First-principles data

GGA-PBE gives cubic Ru2TiGe (Fm-3m) (wavelength: 633, thickness: 10) an optical reflectivity at a wavelength of 633 nm of 57 %, a −Re(ε)/Im(ε) at a wavelength of 633 nm of 0.00, a lightness index L* of 81, an a* (+ red, − green) of 0.00, a CIE 1976 colour parameter b* of -1 and a chroma C* of 1.